Within r²SCAN, RbN2 [Immm] is found to have a bulk modulus K of 20 GPa.
Within PET-OMat-S (machine-learned potential), NbPtNi4 [F-43m] is found to have a bulk modulus K of 225 GPa.
Within r²SCAN, CoPd2H2 [R-3m] is found to have a bulk modulus K of 155 GPa.
Y4SiS3 [I4/mmm] was studied in r²SCAN, where its bulk modulus K equals 89 GPa.
Sn3As2Se3S3 [P1] was studied in PET-OMat-S (machine-learned potential), where its bulk modulus K equals 31 GPa.
Al2VBO6 [Pnma] was studied in r2SCAN+U, where its bulk modulus K equals 222 GPa.
Cu2HgPbS4 [I-42m] was studied in PET-OMAD-S (machine-learned potential), where its bulk modulus K equals 65 GPa.
Within r2SCAN+U, Sr3Nb2VO9 [P-3m1] is found to have a bulk modulus K of 159 GPa.